{"compound": "Bi2 Ti7", "space_group": "P6̄2m", "method": "DFT (r2SCAN)", "interband ε_2 at 3 eV": 17, "interband ε_2 at 5 eV": 9.8}
{"compound": "Sr2Au3Al5", "space_group": "Ibam", "method": "DFT (r2SCAN)", "interband ε_2 at 3 eV": 9.1, "interband ε_2 at 5 eV": 5.2}
{"compound": "PdSn4S3", "space_group": "Pm", "method": "r2SCAN+rVV10", "interband ε_2 at 3 eV": 13, "interband ε_2 at 5 eV": 9.0}
{"compound": "Ba1 Mg2 Pd1 Zn1", "space_group": "P4/mmm", "method": "DFT (r2SCAN)", "interband ε_2 at 0.5 eV": 23, "interband ε_2 at 0.75 eV": 10, "interband ε_2 at 1 eV": 6.3, "interband ε_2 at 1.25 eV": 8.9, "interband ε_2 at 1.5 eV": 11, "interband ε_2 at 2 eV": 13}
{"compound": "Ba2 Sr1 Zn3", "space_group": "P4/mmm", "method": "DFT (r2SCAN)", "interband ε_2 at 3 eV": 3.2, "interband ε_2 at 5 eV": 3.2}
{"compound": "C1 Zn2 Zr2", "space_group": "R3̄m", "method": "DFT (r2SCAN)", "interband ε_2 at 3 eV": 15, "interband ε_2 at 5 eV": 6.6}
{"compound": "Ga1 N1 Ti3", "space_group": "Pm3̄m", "method": "DFT (r2SCAN)", "interband ε_2 at 3 eV": 18, "interband ε_2 at 5 eV": 7.3}
{"compound": "In1 N2 Ni1 Ti4", "space_group": "P6̄m2", "method": "DFT (r2SCAN)", "interband ε_2 at 3 eV": 15, "interband ε_2 at 5 eV": 11}
{"compound": "KGaGeTe3", "space_group": "Cmcm", "method": "r2SCAN+rVV10", "interband ε_2 at 3 eV": 13, "interband ε_2 at 5 eV": 9.1}
{"compound": "Ir1 P1 Pd1", "space_group": "P4/nmm", "method": "DFT (r2SCAN)", "interband ε_2 at 3 eV": 13, "interband ε_2 at 5 eV": 9.3}
{"compound": "PtSbSe", "space_group": "P3m1", "method": "DFT (r2SCAN)", "interband ε_2 at 0.5 eV": 2.8, "interband ε_2 at 0.75 eV": 26, "interband ε_2 at 1 eV": 24, "interband ε_2 at 1.25 eV": 27, "interband ε_2 at 1.5 eV": 24, "interband ε_2 at 2 eV": 30}
{"compound": "Ir1 Ni1 Si1", "space_group": "Pnma", "method": "DFT (r2SCAN)", "interband ε_2 at 0.5 eV": 59, "interband ε_2 at 0.75 eV": 47, "interband ε_2 at 1 eV": 39, "interband ε_2 at 1.25 eV": 37, "interband ε_2 at 1.5 eV": 32, "interband ε_2 at 2 eV": 24}
{"compound": "As1 Ca2 Cl3 Eu1", "space_group": "P4/mmm", "method": "r2SCAN+rVV10", "interband ε_2 at 0.5 eV": 4.0, "interband ε_2 at 0.75 eV": 2.0, "interband ε_2 at 1 eV": 1.3, "interband ε_2 at 1.25 eV": 0.91, "interband ε_2 at 1.5 eV": 0.72, "interband ε_2 at 2 eV": 1.2}
{"compound": "Mn1 Ru4 Si2 V1", "space_group": "R3̄m", "method": "DFT (r2SCAN)", "interband ε_2 at 0.5 eV": 19, "interband ε_2 at 0.75 eV": 14, "interband ε_2 at 1 eV": 11, "interband ε_2 at 1.25 eV": 14, "interband ε_2 at 1.5 eV": 17, "interband ε_2 at 2 eV": 28}
{"compound": "Ag1 Ga1 Sc1", "space_group": "C2/m", "method": "DFT (r2SCAN)", "interband ε_2 at 3 eV": 11, "interband ε_2 at 5 eV": 9.5}
{"compound": "Ag2 Ca6 Rh1", "space_group": "P6̄2m", "method": "DFT (r2SCAN)", "interband ε_2 at 3 eV": 4.9, "interband ε_2 at 5 eV": 2.6}